[r2SCAN+rVV10] lanthanum copper oxytelluride (space group P4/nmm), (103) surface plane: surface energy = 0.8 J/m2
[DFT (r2SCAN)] RbY3F10 (space group Fm-3m), (110) surface plane, top layer F (out of 5 F), then 2 F, 2 Y, 4 F (out of 5 F) and Rb2Y2F6: surface energy = 0.7 J/m2
[PET-OMat-S (machine-learned potential)] ScNiAlN (space group P4/nmm), (100) surface plane, 5.0 Å thick film: surface energy = 1.5 J/m2
[DFT (r2SCAN)] Nb6RhPd (space group Pm-3), (110) surface plane, top layer half a plane of Nb, then 2 Nb and RhPd: surface energy = 2.8 J/m2
[DFT (r2SCAN)] Ag4TeO5 (space group C2/c), (110) surface plane: surface energy = 0.7 J/m2
[DFT (r2SCAN)] Ni2Pd16B3 (space group C2/m), (110) surface plane: surface energy = 1.6 J/m2
[DFT (r2SCAN)] Zn15PdTe15 (space group Pmn21), (010) surface plane: surface energy = 0.1 J/m2